formula	symmetry	functional	electron density of states mass [m_e]	effective density of conduction states at 300 K [per cm³]	distance to the next conduction band of its spin [eV]	hole mass [m_e]	hole density of states mass [m_e]	effective density of valence states at 300 K [per cm³]
AgCuF3	C2/c	DFT (r2SCAN)	11	8.6e+20	0.00	5.6	14	1.3e+21